- RbPbIO6 (space group P6322): r2SCAN bulk elastic modulus 46 GPa
- RbBaSb (space group #194): PET-OMat-S (machine-learned potential) c44 9.77 GPa, Poisson's ratio ν_H in the Hill approximation 0.384, aggregate compressional wave velocity V_P 2.457 km/s, transverse wave speed c_T in a polycrystalline solid 1.065 km/s, elastic Debye temperature θ_D 102.4 K
- BaS3 (space group #18): r2SCAN+rVV10 ratio of bulk to shear moduli (K/G) 1.67, longitudinal wave speed c_L 4.17 km/s, transverse speed of sound 2.41 km/s, average acoustic velocity 2.67 km/s, Debye temp. 267 K, glass limit of κ_lat 0.56 W m-1 K-1
- Co3Se8 (space group #148): r2SCAN Curie temperature 121 K, T_MF 171 K, θ_CW 171 K, energy width of the spin-wave spectrum 402 meV